Computed values

* interface between a-PrScO3 and GaN: r2SCAN with hybrid band edges (remark: a learned potential made the glass; 4f levels left out) valence-edge offset (barrier for holes from GaN into PrScO3) 0.665 eV